DFT results

half-Heusler ScPtSb [F-43m] / r2SCAN / largest shear thickness coupling k2 0.1 % / largest clamped film e31f 0.11 C/m² / largest harvesting figure 0.1 GPa